Computed values

DFT-LDA run on CuKRbP (P2_1/m) (remark: doubtful: it includes the strain energy of another functional's geometry) finished: energy of formation = -0.3 eV/atom